First-principles data

Ta2CrRu (P4/mmm) was studied in PBEsol+DMFT, where its electronic heat capacity coefficient γ equals 4.036 mJ/(mol K²). Within PBEsol+DMFT, ZrMoN (Pmn21) is found to have an electronic heat capacity coefficient γ of 4.515 mJ/(mol K²). Zr5Ru6Sn (Immm) was studied in r2SCAN, where its energy above hull equals 12 meV/atom, its cohesive energy equals 6.48 eV/atom, its states at Fermi level equals 0.14 per eV per atom, its unenhanced Sommerfeld coefficient equals 4.0 mJ/(mol K²), its density equals 9.54 g/cm³ and its formation energy with spin-orbit coupling equals -0.685 eV/atom. Mg6Sn5Bi (Immm) was studied in r2SCAN, where its energy above hull equals 142 meV/atom, its cohesive energy equals 2.48 eV/atom, its states at Fermi level equals 0.40 per eV per atom, its unenhanced Sommerfeld coefficient equals 11.4 mJ/(mol K²), its density equals 5.46 g/cm³ and its formation energy with spin-orbit coupling equals -0.065 eV/atom.